Formula  Space group  Method  Total magnetization [μB per formula unit]  Saturation magnetization [T]  P(EF) [%]
Cs2CmCl8  #12  r2SCAN+rVV10  6  0.19  100